Compound  Space group  Method  Result
SmSI-type hafnium nitride chloride  -  r2SCAN+rVV10  cell volume (hexagonal axes, Z = 6) 304.6 Å³
WV2  Fd-3m  mBEEF  cell volume (24 atoms) 333.4 Å³